Ti-Rh-Zn compound Ti4Rh5Zn (P4/mmm)
functional: r²SCAN
average Bader charge of Ti: 1.48 e
average Bader charge of Rh: -1.25 e
average Bader charge of Zn: 0.32 e

GdCo2Si2 (I4/mmm), (103) surface, ending in Co over Si
functional: r²SCAN
local moment on the gadolinium atoms nearest the surface: 7.10 Bohr magnetons

C16H24Cl6N2Pt (P-1)
functional: r2SCAN+rVV10
cohesive energy per atom with spin-orbit coupling (SOC): 4.40 eV per atom

cadmium beryllium telluride Cd3BeTe4 (I-42m)
functional: HSE06 + spin-orbit coupling
Seebeck coefficient α at 900 K without doping: -604 μV/K

Pb2GeTeSe2 (P3m1), temperature: 600, bands: hse06, doping: 19
functional: Boltzmann transport at a constant relaxation time (r2SCAN's bands fitted to HSE06's, with spin-orbit coupling)
Seebeck coefficient at 600 K and an electron concentration of 10¹⁹ cm⁻³ in the constant relaxation time approximation: -259 μV/K
transport effective mass at an electron density of 10¹⁹ cm⁻³ and 600 K: 0.17 m_0
Nv*K* for 10¹⁹ electrons/cm³ at T = 600 K: 3.1
power factor S²σ at optimal electron doping at 600 K for a relaxation time of 10 fs: 25.0 μW/(cm K²)
maximum n-type power factor along the best axis at 600 K (τ = 10 fs): 25.6 μW/(cm K²)
best-to-worst-axis S²σ ratio at 600 K, at the electron concentration that maximises the best-axis S²σ: 1.0

Y-Au-Zn compound YAu2Zn (Pnma)
functional: r²SCAN
CIE L*: 80
CIELAB red-green coordinate a*: 0.00
b*: 4
C*ab: 4

strontium vanadium selenide Sr2VSe4 (I4/mmm)
functional: r²SCAN
ρ: 4.856 g/cm^3
average nearest-neighbour interatomic distance: 2.659 Å
a: 4.764 Å
lattice parameter c: 16.33 Å
mean first-shell distance at the Se site: 2.485 Å

Ag4TeO5 (001) surface (I4/m), 7.8-Å-thick slab
functional: r²SCAN
surface IP: 5.79 eV

IrPTe (Pbca), C atom occupying a P lattice site, under the most favorable growth conditions for the defect
functional: r2SCAN with HSE06 band edges
remark: further charges may be stable
ΔEf(q = -1) with the Fermi energy at the VBM: 4.03 eV

Sr4OF6 (P42/nmc)
functional: r²SCAN
ΔE_hull: 36 meV/atom
atomization energy per atom: 5.37 eV per atom
ρ: 4.13 g/cm^3

barium strontium silver antimonide BaSrAgSb (F-43m)
functional: r2SCAN+rVV10
electron band mass: 0.17 m_0

LiSeSbS (Pm), +3% shear strain between [001] and [010]
functional: GGA-PBEsol
strain energy: 0.243 meV/atom
τ: 0.159 GPa